Calculated properties

- cesium hexachlorotungstate(V) (space group C2/c): r²SCAN+U+rVV10 elastic constant (C44) 7.6 GPa, elastic constant (C55) 9.1 GPa, elastic constant (C66) 7.8 GPa, elastic constant (C15) -2.3 GPa, elastic constant (C25) 3.0 GPa, elastic constant (C35) 0.1 GPa
- AlSe (space group P-6m2): r²SCAN+rVV10 elastic constant (C11) 100 GPa, elastic constant (C12) 27.8 GPa, elastic constant (C13) 9.4 GPa, elastic constant (C33) 32.1 GPa, elastic constant (C44) 8.2 GPa